{"compound": "Ca4MgGa3", "space_group": "P4/mmm", "method": "r2SCAN", "Drude plasma energy ħΩ_p [eV]": 4.88, "square root of the mean-square Fermi velocity [×10⁵ m/s]": 6.85, "resistivity–mean free path product (ρλ) [×10⁻¹⁶ Ω m²]": 15.1, "ωp,min [eV]": 4.81, "plasma frequency along the direction where it is highest [eV]": 5.02, "ρλ product along the best axis [×10⁻¹⁶ Ω m²]": 14.8}
{"compound": "Ru(0001) on BN(0001) (layered boron nitride structure)", "method": "r2SCAN+rVV10", "vertical distance across the interface [Å]": 2.12}
{"compound": "PdSn3", "space_group": "Cmce", "method": "r2SCAN", "Drude plasma energy ħΩ_p [eV]": 4.38, "square root of the mean-square Fermi velocity [×10⁵ m/s]": 6.84, "resistivity–mean free path product (ρλ) [×10⁻¹⁶ Ω m²]": 18.9, "ωp,min [eV]": 4.22, "plasma frequency along the direction where it is highest [eV]": 4.48, "ρλ product along the best axis [×10⁻¹⁶ Ω m²]": 18.1}
{"compound": "Nd3Cu3Sb4", "space_group": "I-43d", "method": "HSE06", "remark": "4f levels left out", "theoretical minimum direct energy gap [eV]": 0.55, "theoretical electronic band gap Eg with SOC included [eV]": 0.37, "theoretical minimum direct band gap with spin-orbit coupling [eV]": 0.48}
{"compound": "Mg2Ag7In2", "space_group": "Imm2", "method": "r2SCAN", "interband contribution to ε2 at 3 eV": 6.2, "interband contribution to ε2 at 5 eV": 2.8}
{"compound": "CaRe2O8", "space_group": "P-3m1", "method": "r2SCAN+rVV10", "ab-plane hole mass [mₑ]": 6.4, "m*h,∥c [mₑ]": 3.3}
{"compound": "Rb4PbO4", "space_group": "P-1", "method": "r2SCAN", "modulus of elasticity in shear [GPa]": 11.9, "modulus of elasticity in tension [GPa]": 31.7, "Poisson ratio": 0.34, "volumetric mass density [g/cm³]": 4.83, "bulk modulus under hydrostatic loading [GPa]": 31.5, "universal anisotropy index A^U": 0.69}
{"compound": "MgZn(SO4)2", "space_group": "P2_1/c", "method": "r2SCAN", "shortest S–O bond length [Å]": 1.46, "shortest Zn–O bond length [Å]": 1.95, "shortest Mg–O bond length [Å]": 1.99}
{"compound": "Sc3NbO", "space_group": "Pm-3m", "method": "r2SCAN", "modulus of elasticity in shear [GPa]": 51, "modulus of elasticity in tension [GPa]": 132}
{"compound": "amorphous Ge42Si14Te27Se17", "method": "r2SCAN+rVV10", "remark": "a learned potential made the glass", "dielectric constant (electronic part)": 13.2, "static dielectric constant (electronic + ionic)": 18.1}
{"compound": "Sc2IrAl8", "space_group": "P4/mmm", "method": "r2SCAN", "intensity reflection coefficient at 450 nm [%]": 58, "intensity reflection coefficient at 550 nm [%]": 56, "intensity reflection coefficient at 633 nm [%]": 56, "intensity reflection coefficient at 650 nm [%]": 55}
{"compound": "WO(P2O7)", "space_group": "C2/m", "system": "point defect F(O), crystallographic site 4i, (x, y, z) = (0.01, 0, 0.76)", "method": "r2SCAN+rVV10 with HSE06 band edges", "remark": "further charges may be stable; Its formation energy is below zero at every Fermi level, so either the crystal takes up this defect in bulk, or a competing phase that would limit it isn't listed", "trap level Et − Ev (+1/0) [eV]": 2.51, "trap depth Ec − Et (+1/0) [eV]": 1.08}
{"compound": "LaSbF8", "space_group": "P21/m", "method": "r2SCAN", "La phonon band center [cm-1]": 137, "Sb phonon band center [cm-1]": 247, "F phonon band center [cm-1]": 302}
{"compound": "TbBrCl2", "space_group": "C2/m", "method": "r2SCAN+rVV10", "electron effective mass [mₑ]": 1.10}
{"compound": "Mn4Zn9", "space_group": "I-43m", "method": "r2SCAN", "ΔEf [eV/atom]": -0.04}
{"compound": "CsKAs", "space_group": "R-3m", "system": "temperature: 300", "method": "r2SCAN", "c-axis κ_lat at 300 K from first-principles Boltzmann transport (r²SCAN) [W m-1 K-1]": 0.42}